Simulation summary

* Be3LaRh2 [P6/mmm]: LDA volume of the unit cell 83.46 Å³, number of formula units Z 1
* Co2FeMnNi4 [P-4m2]: PET-OMat-S (machine-learned potential) conventional cell volume (8 atoms) 88.84 Å³
* Ba2RuPbO6 [P4/mmm]: vdW-DF-C09 unit-cell volume (Z = 1) 148.3 Å³
* Li3Nb4O12V [P1]: r2SCAN volume of the conventional unit cell 213.4 Å³, number of formula units Z 1